When Ba8Ag2In3 [Cmmm] is calculated with DFT-r2SCAN, the magnetic moment is 1.73 μB per formula unit.